At the RS-DDH+SOC level, S5SeSn3 (P3m1, no. 156) (under biaxial strain of -0.75% in the (0001) plane) shows a calculated band gap E_g of 1.46 eV.